{"compound": "NiTi2Si6", "space_group": "C222, no. 21", "system": "no spin", "method": "PBE", "theoretical density [g/cm3]": 4.39, "E_coh per atom [eV atom⁻¹]": 5.09, "N(E_F) [per eV per atom]": 0.22}
{"compound": "LuNiCd5", "space_group": "Cmcm", "method": "r2SCAN", "theoretical density [g/cm3]": 9.11, "energy above the lowest-energy combination of other phases [meV atom⁻¹]": 18, "E_coh per atom [eV atom⁻¹]": 2.21, "N(E_F) [per eV per atom]": 0.39}
{"compound": "MgZr5V4F30", "space_group": "R-3", "method": "r²SCAN+U", "theoretical density [g/cm3]": 3.19, "energy above the lowest-energy combination of other phases [meV atom⁻¹]": 2}
{"compound": "As2O", "space_group": "Pmmn", "method": "r²SCAN+rVV10", "theoretical density [g/cm3]": 4.39, "energy above the lowest-energy combination of other phases [meV atom⁻¹]": 301, "E_coh per atom [eV atom⁻¹]": 3.41, "N(E_F) [per eV per atom]": 0.07}